With PET-OMat-S (machine-learned potential), we obtain for BaCu2Sb2 (P4/nmm) a volume of 24.0 Å³ per atom.
Calculations on In3AlO6 (R-3) (at 300 K) with r²SCAN yield a cubic forces at classical thermal displacements percent of harmonic of 14, a four phonon percent of heat carrying phonons scattering of 3 and a tunnelling percent of conductivity of 4.
Calculations on Ba7Bi(BO3)6 (R-3, #148) with r²SCAN (remark: without LO-TO splitting) yield a highest zone-center phonon of 1314 cm⁻¹.
With r²SCAN, we obtain for Zr3Co2In7 (Cmmm, #65) a largest spin moment within a sphere of 0.86 μB.
Calculations on Rb3SbS3 (P213, #198) with r2SCAN+rVV10 yield a bulk modulus of 17 GPa.
Calculations on the (101) facet of Sr2Sb2Te (I4/mmm, #139) (8.3 Å thick film) with r2SCAN+SOC yield a surface ionization energy of 2.75 eV.
With PBEsol, we obtain for CuGa2PSe2 (I-4m2, #119) a shear modulus (Hill average) of 36.00 GPa, a Young's modulus (Hill average) of 93.14 GPa, an elastic constant C11 of 130.9 GPa, an elastic constant C12 of 34.55 GPa and an elastic constant C13 of 59.60 GPa.
Calculations on the (10-10) surface of BaIrF6 (R-3) (ending in F over half a plane of F and F) with r²SCAN yield a moment within spheres of topmost atoms (Ir) of 0.54 μB.
Calculations on the (110) facet of MgV2Ir3 (P4/mmm, #123) (9.9 Å thick film) with r2SCAN+SOC yield a work function of 4.71 eV.
Calculations on K2CuIn3Se6 (C2/c) with r2SCAN+rVV10 yield a cohesive energy of 3.42 eV per atom.
With r2SCAN+rVV10, we obtain for AgAu2Te4 (I41/a) a states at Fermi level with spin-orbit coupling of 0.43 per eV per atom.
Calculations on FeCo5Zn2B2 (P4/mbm) with r²SCAN yield a mean Bader basin volume (Fe) of 10.9 Å³, a mean Bader basin volume (Co) of 11.0 Å³, a mean Bader basin volume (Zn) of 10.7 Å³ and a mean Bader basin volume (B) of 7.5 Å³.
With r²SCAN, we obtain for the (010) facet of MgTa2S4 (Imm2, #44) (top layer Mg, then 2 S, from the bulk band edges) a surface ionization energy of 3.84 eV.
Calculations on LaUCl6 (P-6) with r2SCAN+U yield an energy above hull of 0.0 meV/atom and a density of 4.58 g/cm³.
Calculations on NiPSe3 (R-3, #148) with r2SCAN+rVV10 yield a calculated layer band gap of 1.42 eV and a calculated layer least direct gap of 1.49 eV.
Calculations on ScAs (P-6m2, #187) with Boltzmann transport with scattering in proportion to the density of states (r2SCAN's bands fitted to HSE06's, with spin-orbit coupling) yield a Seebeck coefficient without doping at 600 K, with scattering in proportion to the density of states of 69 μV/K, a Seebeck coefficient with 10²⁰ electrons per cm³ at 600 K, with scattering in proportion to the density of states of 71 μV/K and a Seebeck coefficient with 10²⁰ holes per cm³ at 600 K, with scattering in proportion to the density of states of 49 μV/K.
With r2SCAN+SOC, we obtain for Cs2PbF6 (P-3m1) a valence spin splitting of 0.00 meV, a valence spin splitting coefficient α of 0.00 eV Å, a conduction spin splitting of 0.00 meV and a conduction spin splitting coefficient α of 0.00 eV Å.
With r²SCAN, we obtain for KAlMo2O8 (P-3m1, #164) a field gradient Vzz (K) of -2.63 ×10²¹ V/m², a field gradient's asymmetry (K) of 0.00, a quadrupole coupling size (K) of 3.83 MHz, a highest NQR line (K) of 1.91 MHz, a field gradient Vzz (Al) of -0.118 ×10²¹ V/m² and a field gradient's asymmetry (Al) of 0.00.
Calculations on BaCuTeO6 (P312, #149) with r²SCAN yield an electron density of states mass of 7.4 m_e, an effective density of conduction states at 300 K of 5e+20 per cm³, a distance to the next conduction band of its spin of 0.35 eV, a hole mass of 7.1 m_e, a hole density of states mass of 5.3 m_e and an effective density of valence states at 300 K of 3.1e+20 per cm³.
Calculations on Zr2ZnIn3 (Cmmm, #65) with PBEsol with the coupling to phonons yield a Sommerfeld coefficient γ of 8.11 mJ/(mol K²).
Calculations on La2ZnIn (P4/mmm, #123) with r²SCAN yield a shear modulus of 24.0 GPa, a Young's modulus of 61.8 GPa, a Poisson ratio of 0.29, a density of 6.63 g/cm³, a hydrostatic bulk modulus of 48.8 GPa and a universal anisotropy index of 1.2.
Calculations on CuP3O9 (Cc) with r²SCAN yield a shear modulus of 51.8 GPa, a Young's modulus of 125 GPa, a Poisson ratio of 0.20, a density of 3.26 g/cm³, a hydrostatic bulk modulus of 67.6 GPa and a universal anisotropy index of 0.30.
With r²SCAN, we obtain for MgAg4Zn8 (Pmm2, #25) a mean Bader charge (Mg) of 1.42 e, a mean Bader charge (Ag) of -0.43 e and a mean Bader charge (Zn) of 0.04 e.
With DD-RSH-CAM, we obtain for F at the S position (F_S) in zincblende BeS (remark: further charges may be stable) a transition level above valence band (+1/0) of 3.96 eV, a transition level below conduction band (+1/0) of 0.74 eV, a transition level above valence band (0/-1) of 4.29 eV and a transition level below conduction band (0/-1) of 0.41 eV.
With r2SCAN+SOC, we obtain for holes in Al2GeS (I-42d) a highest power factor over relaxation time (300 K) of 33 ×10¹⁰ W/(m K² s), a highest power factor over relaxation time (600 K) of 71 ×10¹⁰ W/(m K² s) and a highest power factor over relaxation time (900 K) of 91 ×10¹⁰ W/(m K² s).
Calculations on SrPbSeO6 (P312, #149) with SCAN0 yield a calculated smallest direct gap of 4.101 eV.
Calculations on TiTa2Fe3 (P4/mmm, #123) with PBEsol+SOC yield a calculated band gap of 0.00 eV.
With r²SCAN, we obtain for Zn3FeCr8S16 (R3m) a bulk over shear modulus of 2.09, a longitudinal sound speed of 6.27 km/s, a transverse sound speed of 3.39 km/s, a mean sound speed of 3.78 km/s, a Debye temperature of 431 K and a minimum lattice thermal conductivity of 1.1 W/(m K).
With r²SCAN, we obtain for tetragonal Fe2B an absorption of a small sphere in water (400 to 700 nm) of 12 μm²/μm³ and an absorption of a small sphere in water (700 to 1350 nm) of 5.1 μm²/μm³.
With r²SCAN, we obtain for LaCu2GeP (P4/nmm) a states at the Fermi level of 0.10 per eV per atom.
Calculations on Sb on Sn's site in SrSn(PO4)2 (C2/c) with HSE06 yield a transition level above valence band (+1/-1) of 3.56 eV and a transition level below conduction band (+1/-1) of 2.27 eV.
Calculations on LaMgAuZn2 (Imm2, #44) with r²SCAN yield an elastic constant (C11) of 84.4 GPa, an elastic constant (C12) of 66.8 GPa, an elastic constant (C13) of 58.7 GPa, an elastic constant (C22) of 80.2 GPa, an elastic constant (C23) of 60.4 GPa and an elastic constant (C33) of 99.5 GPa.